DFT results

[r2SCAN meta-GGA] CuMg4Al9Si9O36 (P2): V/N = 13 Å3/atom
[r2SCAN meta-GGA] HfNbGaC (P-3m1): bulk modulus B = 167 GPa
[r2SCAN meta-GGA] CoCrN2 (P63mc), on the lattice of CoMoN2: net magnetic moment μ = 0.7 μB/atom
[r2SCAN+SOC] Ag3AsSe4 (I-42m), n-type carriers (remark: The undoped crystal's own electrons and holes change the coefficient by 10 μV/K or more up to 10¹⁸ per cm³ at 300 K, up to 10¹⁹ at 600 K and up to 10²⁰ at 900 K, and the second set's often at heavier doping and lower temperature too. Those values hang on the gap, and on giving electrons and holes the same relaxation time. r2SCAN usually makes a gap too narrow. HSE06 gives these bands a gap of 0.56 eV): Seebeck coefficient α for a doping density of 1e+18/cm³ at 300 K = -79 μV/K, Seebeck coefficient α for a doping density of 1e+19/cm³ at 300 K = -58 μV/K, Seebeck coefficient α for a doping density of 1e+20/cm³ at 300 K = -68 μV/K
[r2SCAN meta-GGA] Y11Co4Al9 (Cmmm): electronic DOS at the Fermi energy = 0.50 per eV per atom
[r2SCAN+U] Ba3CoScO6 (R-3c), at T = 300 K: frequency ω at which the normalized cumulative κ_L reaches 50% = 68 cm⁻¹, frequency ω at which the normalized cumulative κ_L reaches 90% = 314 cm⁻¹
[r2SCAN meta-GGA] Pd15GaBi4 (P4/mmm): average Bader charge of Pd = -0.22 e, average Bader charge of Ga = 0.65 e, average Bader charge of Bi = 0.67 e
[r2SCAN+rVV10 shifted to the HSE06 gap] Cs2SrH4 (I4/mmm): direct optical absorption onset E_onset at 1 μm⁻¹ = 3.84 eV, calculated absorption onset energy minus bandgap = 0.00 eV, direct optical absorption onset E_onset at 10 μm⁻¹ = 4.51 eV, optical absorption coefficient for vertical transitions at a wavelength of 589 nm = 0.00 per μm, limiting efficiency of a 0.5-micrometre-thick solar cell based on the direct absorption spectrum = 0.2 %
[HSE06+SOC] RhPO4 (Imma), n-type carriers: Seebeck coefficient α for a doping density of 1e+18/cm³ at 600 K = -724 μV/K, Seebeck coefficient α for a doping density of 1e+19/cm³ at 600 K = -526 μV/K, Seebeck coefficient α for a doping density of 1e+20/cm³ at 600 K = -328 μV/K, Seebeck coefficient α for a doping density of 1e+21/cm³ at 600 K = -128 μV/K
[HSE06+SOC] Bi2Si3O9 (P63/m), n-type carriers: maximum power factor per unit relaxation time (PF/τ) at 300 K = 5.7 ×10¹⁰ W/(m K² s), maximum power factor per unit relaxation time (PF/τ) at 600 K = 13 ×10¹⁰ W/(m K² s), maximum power factor per unit relaxation time (PF/τ) at 900 K = 16 ×10¹⁰ W/(m K² s)
[r2SCAN+rVV10] amorphous Nb18Te82 oxide (remark: a learned potential made the glass): mass density ρ_m = 5.423 g/cm^3, Young's modulus (Y) = 52.318 GPa, mean cationic coordination number ⟨CN⟩ = 4.394, average bond length d_avg = 1.973 Å, energy of formation ΔE_f = -1.454 eV/atom
[G0W0 with the Bethe-Salpeter equation (from r2SCAN)] Li2MgBr4 (Fmmm) (remark: estimated for the indirect exciton, with the direct one at 5.91 eV): calculated E_g^opt (G0W0+BSE) = 5.81 eV